crystal  symmetry  case  functional  remark  result
triclinic potassium trifluorostannate(II)  P-1  -  DFT (r2SCAN)  -  energy spacing of the two uppermost valence bands 0.27 eV
tetragonal SrHg2In2  I4/mmm  -  PBEsol with spin–orbit coupling  -  temperature coefficient of resistance (TCR) at 300 K 0.34 % per K; electrical resistivity at 77 K 4.6 μΩ·cm; electrical resistivity ρ at 300 K of a 8 nm wire oriented along the most favourable of the three axes 32 μΩ·cm; current-weighted average electron MFP ⟨ℓ⟩ at 300 K 8.0 nm; Drude scattering time τ at 300 K 8.7 fs; carrier thermal conductivity at 300 K according to the Wiedemann–Franz law 36 W m⁻¹ K⁻¹
triclinic GdHg8P15  P1  -  hybrid DFT (HSE06)  -  calculated minimum direct band gap 0.25 eV
YCu2/GaN(0001)  -  -  DFT (r2SCAN)  -  γ_int 0.06 J m-2
BaAuScSe3  P21/m  electrons  r2SCAN with spin–orbit coupling  The undoped crystal's own electrons and holes change the coefficient by 10 μV/K or more up to 10¹⁹ per cm³ at 600 K and up to 10¹⁹ at 900 K, and the second set's often at heavier doping and lower temperature too. Those values hang on the gap, and on giving electrons and holes the same relaxation time. r2SCAN usually makes a gap too narrow. HSE06 gives these bands a gap of 0.87 eV  thermoelectric power (TEP) at 600 K with doping of 1e+18 per cubic centimetre -198 μV K⁻¹; thermoelectric power (TEP) at 600 K with doping of 1e+19 per cubic centimetre -332 μV K⁻¹; thermoelectric power (TEP) at 600 K with doping of 1e+20 per cubic centimetre -156 μV K⁻¹; thermoelectric power (TEP) at 600 K with doping of 1e+21 per cubic centimetre -38 μV K⁻¹
monoclinic C2H8ClNS  P21/c  -  r2SCAN+rVV10  -  electron density-of-states effective mass 2.6 m0; electron effective density of states (Nc) at 300 K 1e+20 cm⁻³; energy offset of the second conduction band from the first 0.00 eV; hole eff. mass 10 m0; hole density-of-states effective mass 16 m0; hole effective density of states (Nv) at 300 K 1.6e+21 cm⁻³
orthorhombic RbLi2(NH2)3  Cmcm  -  hybrid DFT (HSE06)  -  calculated minimum direct band gap 3.51 eV; calculated electronic band gap Eg with SOC included 3.51 eV
Ni3MnSc4O12  P-1  -  r2SCAN+U  -  compression modulus 197 GPa
orthorhombic MgCdTeSe  I212121  -  r2SCAN+rVV10  -  Pugh's ratio B/G 3.17; longitudinal elastic wave velocity (vl) 3.71 km s⁻¹; S-wave velocity VS 1.75 km s⁻¹; mean sound velocity vm 1.97 km s⁻¹; Debye temperature 188 K; minimum lattice thermal conductivity κ_min 0.41 W m⁻¹ K⁻¹
CsKNa2S2  P4mm  -  PET-OMAD-S+D3(BJ) (machine-learned potential)  without LO-TO splitting  top zone-centre optical mode 239 1/cm
tetragonal LaPtGe2Si  I4mm  -  DFT (r2SCAN)  -  lattice constant a 4.486 Å; unit-cell edge length c 9.732 Å; mass per unit volume 8.603 g/cc; average nearest-neighbour interatomic distance 2.600 Å
KBaSbS4  P21/m  -  r2SCAN+rVV10  -  hole effective mass along b 0.28 m0; mh* along a 40 m0